Simulation summary

Ca3PCl3 perovskite | G₀W₀@HSE06 | least direct gap by G0W0 from HSE06 4.05 eV | excess of the least direct gap over the band gap by G0W0 from HSE06 0.00 eV
KSbO3 (Fd-3m) | G₀W₀@HSE06 | least direct gap by G0W0 from HSE06 4.74 eV | excess of the least direct gap over the band gap by G0W0 from HSE06 0.25 eV
LiCaAs (lithium calcium arsenide) (Pnma), start: HSE06 | G₀W₀@HSE06 | least direct gap by G0W0 from HSE06 2.43 eV | excess of the least direct gap over the band gap by G0W0 from HSE06 0.05 eV
Ta4O7Cl5 (Cmmm), start: HSE06 | G₀W₀@HSE06 | least direct gap by G0W0 from HSE06 3.06 eV | excess of the least direct gap over the band gap by G0W0 from HSE06 0.10 eV